CrTeSe4 [P2/m] by HSE -> magnetic moment 2.12 μB per formula unit
chromium iridium boride (CrIr3B4) [P63/m] by GGA-PBE (remark: another spin order may be lower) -> total magnetic moment 3.09 μB per formula unit
hafnium molybdenum oxide (HfMoO4) [P21/c] by r²SCAN (remark: other calculations of this phase find no net moment) -> total magnetic moment 2.00 μB/formula unit
TaScSrBaO6 [I-4] by HSE -> total spin moment 0.00 μB per formula unit
FeSn2 intermetallic [Fddd] by optB88-vdW -> net magnetic moment 1.88 μB/formula unit
NaLi3PdH4 [I4mm] by r²SCAN -> net moment per formula unit 0.00 μB
neptunium rhodium arsenide (Np2Rh10As7) [I4/mmm] by GGA-PBE -> total magnetic moment per formula unit 0.00 μB
Mg8Cu16AgGe7Te32 [I-42m] by r²SCAN+rVV10 -> total magnetic moment 0.00 μB per formula unit